We ran r2SCAN on Ti3TlC (Pm-3m) and found that its volume of the unit cell is 76.35 Å³ and its number of atoms in the cell is 5.

When VCuRb₂S₄ (Fddd) is calculated with vdW-DF-cx, the unit cell volume is 1651 Å³, the number of atoms in the cell is 64 and the volume per atom is 25.79 Å³.